Computed values

Crystal  Space group  Theory  Result
orthorhombic intermetallic HfRhPdPt  Pmmm  r2SCAN meta-GGA  V_zz(Rh) -4.83 ×10²¹ V/m²; EFG asymmetry (Rh) 0.12
YAg3Ni4O12  Im-3  r2SCAN+U  V_zz(Ag) 6.82 ×10²¹ V/m²; EFG asymmetry (Ag) 0.73; V_zz(Y) 0.00 ×10²¹ V/m²; V_zz(Ni) -1.20 ×10²¹ V/m²; EFG asymmetry (Ni) 0.00; magnitude of C_Q(Ni) 4.69 MHz
NaYSiO4  Pnma  r2SCAN meta-GGA  V_zz(Si) -2.26 ×10²¹ V/m²; EFG asymmetry (Si) 0.99
trigonal Nb10Ga6C (niobium gallium carbide)  P-31m  r2SCAN meta-GGA  V_zz(Ga) -6.55 ×10²¹ V/m²; EFG asymmetry (Ga) 0.85; magnitude of C_Q(Ga) 27.1 MHz; highest nuclear quadrupole resonance frequency of gallium 15.1 MHz; V_zz(C) -0.26 ×10²¹ V/m²; EFG asymmetry (C) 0.00
hexagonal intermetallic Y3NiGa2Al3  P-62m  r2SCAN meta-GGA  V_zz(Y) -4.29 ×10²¹ V/m²; EFG asymmetry (Y) 0.09; V_zz(Ni) 2.39 ×10²¹ V/m²; EFG asymmetry (Ni) 0.00; magnitude of C_Q(Ni) 9.37 MHz; highest nuclear quadrupole resonance frequency of nickel 4.69 MHz
rhombohedral intermetallic Y3ScZn4  R-3m  r2SCAN meta-GGA  V_zz(Sc) 0.08 ×10²¹ V/m²; EFG asymmetry (Sc) 0.00; magnitude of C_Q(Sc) 0.407 MHz; highest nuclear quadrupole resonance frequency of scandium 0.087 MHz
tetragonal Sr2Sc2Sb2S  I4/mmm  r2SCAN+rVV10  V_zz(S) 2.11 ×10²¹ V/m²; EFG asymmetry (S) 0.00; magnitude of C_Q(S) 3.54 MHz; highest nuclear quadrupole resonance frequency of sulfur 1.77 MHz
monoclinic intermetallic ScMg2Au8  C2/m  r2SCAN meta-GGA  V_zz(Sc) -0.56 ×10²¹ V/m²; EFG asymmetry (Sc) 0.21; magnitude of C_Q(Sc) 3.00 MHz; highest nuclear quadrupole resonance frequency of scandium 0.641 MHz; V_zz(Mg) 0.49 ×10²¹ V/m²; EFG asymmetry (Mg) 0.26